DFT results

Mo6GaAl (Pm-3) by PET-OMat-S (machine-learned potential) → cell volume 122.0 Å³, number of formula units Z 1, volume per atom 15.25 Å³
MgHfN2 (No. 141) by SCAN+rVV10 → unit cell volume (Z = 4) 174.7 Å³, volume per atom 10.92 Å³
Ba4Mg3Zn (P4/mmm) by r2SCAN+SOC → unit-cell volume 317.3 Å³, number of atoms in the cell 8, volume per atom 39.67 Å³
ilmenite-type NaNbO3 by DFT (PBE) → volume of the conventional unit cell (hexagonal axes, Z = 6) 397.9 Å³